full matrix elements in PBEsol, on HSE06's bands predicts that MgCd3S4 (space group P-43m) has an electron mobility from full matrix elements of 290 cm²/(V s) and a hole mobility from full matrix elements of 22 cm²/(V s).

PBEsol predicts that ordered HgS0.5Se0.25Te0.25 (space group Cm, no. 8) (using the Pb4S2SeTe cell parameters) has a lowest optical phonon at the zone centre (negative if imaginary) of -109.9 cm⁻¹.

r2SCAN+rVV10 gives amorphous Si55Al40Ti5 oxide (remark: a learned potential made the glass) a density of 2.510 g/cm³, a Young's modulus of 82.010 GPa, a mean coordination of the cations of 4.095, a mean bond length of 1.697 Å and a formation energy of -3.032 eV/atom.

r²SCAN predicts that Ti4Ir5Cu (space group P4/mmm) has a states at Fermi level with spin-orbit coupling of 0.67 per eV per atom and a cohesive energy with spin-orbit coupling of 6.22 eV/atom.